Ca₁₂PbO₁₃ [I4/m]
functional: DFT-HSE06
net magnetic moment: 0.00 μB per formula unit

Li2MgGeTe4 [I-4]
functional: HSE06+D3
net magnetic moment: 0.00 μB per formula unit

Ti₂Al [I4/mcm]
functional: DFT-r2SCAN
net magnetic moment: 0.00 μB per formula unit

SrS3 [Aea2]
functional: DFT-r2SCAN
net magnetic moment: 0.00 μB per formula unit

MgBr₄Cl₅ [P1]
functional: r²SCAN+rVV10
net magnetic moment: 0.00 μB per formula unit

Ga₃FeO₆ [R3]
functional: PBE+U
remark: another spin order may be lower
net magnetic moment: 5.0 μB per formula unit

TiTaVRh [P4mm]
functional: DFT-r2SCAN
net magnetic moment: 0.00 μB per formula unit

Hf₂Ti₄In₂N [I4/mmm]
functional: DFT-r2SCAN
net magnetic moment: 0.00 μB per formula unit

Sr₅₃Sn₂₇ [F-43m]
functional: DFT-r2SCAN
remark: the magnetic order is undecided
net magnetic moment: 1.92 μB per formula unit

Y₂Zr₂O₂N₂I₃F [Pmmn]
functional: r²SCAN+rVV10
net magnetic moment: 0.00 μB per formula unit

LaWN3 [R3c]
functional: DFT-r2SCAN
net magnetic moment: 0.00 μB per formula unit

BeHg₆ [R-3]
functional: DFT-r2SCAN
net magnetic moment: 0.00 μB per formula unit